Task: estimate the r2SCAN result for PtIrRh (I4mm, no. 107).
Answer: orbital-resolved DOS at EF for Rh 4d (eV⁻¹ per Rh atom) 1.47, orbital-resolved DOS at EF for Ir 5d (eV⁻¹ per Ir atom) 1.49 and orbital-resolved DOS at EF for Pt 5d (eV⁻¹ per Pt atom) 0.89

Task: estimate the r2SCAN result for Fe₂Zr₂Ge₂C (C2/m, no. 12).
Answer: orbital-resolved DOS at EF for Zr 4d (eV⁻¹ per Zr atom) 0.41, orbital-resolved DOS at EF for Fe 3d (eV⁻¹ per Fe atom) 0.36, orbital-resolved DOS at EF for Ge 4s (eV⁻¹ per Ge atom) 0.006, orbital-resolved DOS at EF for Ge 4p (eV⁻¹ per Ge atom) 0.088 and orbital-resolved DOS at EF for C 2p (eV⁻¹ per C atom) 0.065

Q: What does r2SCAN give for Sr5RhAg2 (C2/c)?
A: The orbital-resolved DOS at EF for Sr 4d (eV⁻¹ per Sr atom) is 0.56, the orbital-resolved DOS at EF for Rh 4d (eV⁻¹ per Rh atom) is 0.19 and the orbital-resolved DOS at EF for Ag 4d (eV⁻¹ per Ag atom) is 0.018.

Task: estimate the r2SCAN+rVV10 result for AuTa2Se6 (C2/m).
Answer: orbital-resolved DOS at EF for Au 5d (eV⁻¹ per Au atom) 0.29, orbital-resolved DOS at EF for Ta 5d (eV⁻¹ per Ta atom) 0.43 and orbital-resolved DOS at EF for Se 4p (eV⁻¹ per Se atom) 0.24

Task: estimate the r2SCAN result for GaMoTaC (P-6m2, no. 187).
Answer: orbital-resolved DOS at EF for Ta 5d (eV⁻¹ per Ta atom) 0.36, orbital-resolved DOS at EF for Mo 4d (eV⁻¹ per Mo atom) 0.78, orbital-resolved DOS at EF for Ga 4s (eV⁻¹ per Ga atom) 0.062, orbital-resolved DOS at EF for Ga 4p (eV⁻¹ per Ga atom) 0.15 and orbital-resolved DOS at EF for C 2p (eV⁻¹ per C atom) 0.11

Task: estimate the r2SCAN+rVV10 result for inverse perovskite InLa₃N.
Answer: orbital-resolved DOS at EF for La 5d (eV⁻¹ per La atom) 0.59, orbital-resolved DOS at EF for La 4f (eV⁻¹ per La atom) 0.055, orbital-resolved DOS at EF for In 5s (eV⁻¹ per In atom) 0.002, orbital-resolved DOS at EF for In 5p (eV⁻¹ per In atom) 0.16 and orbital-resolved DOS at EF for N 2p (eV⁻¹ per N atom) 0.036

Task: estimate the r2SCAN result for Eu2Os2Si2B (C2/m).
Answer: orbital-resolved DOS at EF for Eu 5d (eV⁻¹ per Eu atom) 0.43, orbital-resolved DOS at EF for Eu 4f (eV⁻¹ per Eu atom) 1.84, orbital-resolved DOS at EF for Os 5d (eV⁻¹ per Os atom) 0.56, orbital-resolved DOS at EF for Si 3p (eV⁻¹ per Si atom) 0.19 and orbital-resolved DOS at EF for B 2p (eV⁻¹ per B atom) 0.15

Task: estimate the r2SCAN result for YScAl (P-62m).
Answer: orbital-resolved DOS at EF for Y 4d (eV⁻¹ per Y atom) 0.81, orbital-resolved DOS at EF for Sc 3d (eV⁻¹ per Sc atom) 0.97 and orbital-resolved DOS at EF for Al 3p (eV⁻¹ per Al atom) 0.31

Q: What does r2SCAN give for GaSc₇S₅ (Cmcm, no. 63)?
A: The orbital-resolved DOS at EF for Sc 3d (eV⁻¹ per Sc atom) is 0.94, the orbital-resolved DOS at EF for Ga 4s (eV⁻¹ per Ga atom) is 0.015, the orbital-resolved DOS at EF for Ga 4p (eV⁻¹ per Ga atom) is 0.20 and the orbital-resolved DOS at EF for S 3p (eV⁻¹ per S atom) is 0.057.

Q: What does r2SCAN give for PtNi (P2/m, no. 10)?
A: The orbital-resolved DOS at EF for Ni 3d (eV⁻¹ per Ni atom) is 0.71 and the orbital-resolved DOS at EF for Pt 5d (eV⁻¹ per Pt atom) is 0.47.

Q: What does r2SCAN give for Sr6Ag2Al (Fmmm)?
A: The orbital-resolved DOS at EF for Sr 4d (eV⁻¹ per Sr atom) is 0.69, the orbital-resolved DOS at EF for Ag 4d (eV⁻¹ per Ag atom) is 0.028 and the orbital-resolved DOS at EF for Al 3p (eV⁻¹ per Al atom) is 0.67.

Task: estimate the r2SCAN+rVV10 result for GeTaSe₄ (C2/m, no. 12).
Answer: orbital-resolved DOS at EF for Ge 4s (eV⁻¹ per Ge atom) 0.28, orbital-resolved DOS at EF for Ge 4p (eV⁻¹ per Ge atom) 0.043, orbital-resolved DOS at EF for Ta 5d (eV⁻¹ per Ta atom) 0.79 and orbital-resolved DOS at EF for Se 4p (eV⁻¹ per Se atom) 0.21